Computed values

## Sc₆Ni₅Pt [Cmmm]
r2SCAN results
unscreened intraband plasma energy: 5.90 eV
lowest principal unscreened plasma frequency: 5.83 eV
lowest-energy plasmon: 13.16 eV
plasmonic quality factor −ε1/ε2 at 633 nm: 0.21
total solar absorptance of an opaque surface: 40 %
visible light transmittance of a 10 nm film: 50 %

## saltonseaite (K3NaMnCl6) [R-3c]
r2SCAN+U+rVV10 shifted to the HSE06 gap results
long-wavelength index of refraction: 1.63
high-frequency dielectric constant ε∞: 2.67
refractive index at 589 nm: 1.65
long-wavelength birefringence: 0.004
refractive-index anisotropy at 589 nm: 0.005
Abbe number Vd: 48

## RhAuBi4 [C2/c]
r2SCAN+rVV10 results
number of electrons in occupied 6p states per Bi atom: 3.1
mean energy of the filled bismuth 6p states measured from the Fermi level: -3.39 eV

## HgPd₃Te₄ [P-3m1]
r2SCAN+rVV10 results
net spin moment: 0.00 μ_B/atom

## TaZn₂ [Fd-3m]
mBEEF results
V/N: 14.3 Å3/atom

## ordered Mg₀.₂₅Hg₀.₇₅Se [P-43m], (100) surface plane
r2SCAN+rVV10 results
surface energy per unit area: 0.27 J/m²

## SrNbP [P4/nmm]
r2SCAN+rVV10 results
Sr 4d partial density of states at the Fermi level per eV per Sr atom: 0.27
Nb 4d partial density of states at the Fermi level per eV per Nb atom: 0.30
P 3p partial density of states at the Fermi level per eV per P atom: 0.026

## RaSr₄Ti₅O₁₅ [P4/mmm]
r2SCAN results
energy above the hull (EAH): 9 meV atom⁻¹
atomisation energy per atom: 6.40 eV per atom
mass density: 5.75 g cm⁻³
SOC-corrected formation energy: -3.412 eV per atom

## Mg₂Rh₃Al [Cmmm]
r2SCAN results
perceptual lightness L*: 78
a*: -1
CIE b*: 3
CIELAB chroma: 3

## Ca₃TlBi₂ [P4/mmm]
r2SCAN+rVV10 results
formation energy from the elements: -0.76 eV per atom

## amorphous silicon calcium aluminum oxide (Ca/(Si+Ca+Al) = 0.27, Al/(Si+Ca+Al) = 0.23)
r2SCAN+rVV10 results
remark: a learned potential made the glass
harmonic specific heat at 500 K: 0.939 J/(g K)
harmonic specific heat at 600 K: 0.991 J/(g K)

## CoGe(BO₃)₂ [R-3]
r2SCAN+U results
effective density of states at the valence band edge at room temperature: 2.2e+21 cm^-3
energy offset ΔE to the next same-spin valence band: 0.00 eV
depth of the opposite-spin valence-band top below the VBM: 0.15 eV

## CaIn₂SnO₆ [R3], T = 600 K
r2SCAN results
lattice thermal conductivity: 4.8 W/(m K)
isotopically pure κph: 4.9 W/(m K)
κL at 100 nm grain size: 3.3 W/(m K)
phonon thermal diffusivity: 1.6 mm²/s
isochoric heat capacity Cv: 2.98 MJ/(m³ K)
heat-capacity-weighted anharmonic linewidth-to-frequency ratio in percent: 3.9

## Pd₃PtSe₄ [P4₂/m]
r2SCAN results
resistivity–mean free path product along the worst axis: 698 ×10⁻¹⁶ Ω m²

## Rb₃Co₂Cl₈ [R-3m]
HSE06 results
calculated band gap: 0.10 eV

## La₃Ag₂In [P4/mmm]
r2SCAN results
V/N: 28.8 Å3/atom